DFT results

Sr2CuO2I2 in I4/mmm by r2SCAN+U+rVV10 => unit cell volume 320.9 Å³, number of atoms in the cell 14